Simulation summary

Sr(AsF6)2 [I-42d]
functional: r²SCAN shifted to the HSE06 gap
onset of direct absorption at 1 per μm: 8.75 eV
calculated onset above band gap: 0.49 eV
onset of direct absorption at 10 per μm: 9.13 eV
direct absorption at 589 nm: 0.00 per μm
efficiency of an ideal solar cell 0.5 μm thick by direct absorption: 0.0 %

Mg3RhIr2Sn3 [P-62m]
functional: r²SCAN
interband ε2 (0.5 eV): 64
interband ε2 (0.75 eV): 50
interband ε2 (1 eV): 36
interband ε2 (1.25 eV): 27
interband ε2 (1.5 eV): 18
interband ε2 (2 eV): 13

CaGeF6 [P312]
functional: r²SCAN
nearest neighbours (Ge–F): 1.80 Å
nearest neighbours (Ca–F): 2.27 Å

YScO₂S(100) surface [#99], terminated by half a plane of YO, with ScOS beneath
functional: r²SCAN
filled surface states above valence top: 0.60 eV
empty surface states below conduction bottom: 0.61 eV
tensile surface stress averaged over directions: 0.5 N/m

Mg5NiZn4 [P4/mmm]
functional: r²SCAN
shear modulus: 28.9 GPa
Young's modulus: 75.3 GPa
Poisson ratio: 0.30
density: 4.44 g/cm³
hydrostatic bulk modulus: 64.1 GPa
universal anisotropy index: 6.0

Ga₂AlPAs₂ [#44]
functional: MGGAC
remark: doubtful
mean electron effective mass: 0.36 m_e

HfVO₄ [#12], +2.4% (001) biaxial strain, out-of-plane dimension fixed
functional: mBEEF
net magnetic moment: 0.2 μB/atom

CuNi2Ti3(PO4)6 [P1]
functional: r²SCAN+U
net magnetic moment: 0.0 μB/atom

NdPt5 [P6/mmm], (0001) surface, ending in NdPt2 over 3 Pt and, on the other side, ending in 3 Pt over NdPt2
functional: r²SCAN
mean surface energy: 1.88 J/m²
mean tensile surface stress averaged over directions: 2.2 N/m

Rb₄PdO₂ [#166]
functional: r²SCAN+rVV10
energy above hull: 54 meV/atom
cohesive energy: 2.83 eV/atom
density: 4.77 g/cm³

Y₂ZnMnO₆ [#14]
functional: r²SCAN+U
highest phonon frequency: 675 cm-1
mean phonon frequency: 347 cm-1
Debye temperature of the mean phonon frequency: 665 K
widest phonon gap: 0 cm-1
zero point energy: 64.5 meV/atom
isochoric specific heat at 298 K: 0.492 J/(g K)

TiTa₅Ru₆ [#71]
functional: r²SCAN
interband ε2 (3 eV): 28
interband ε2 (5 eV): 16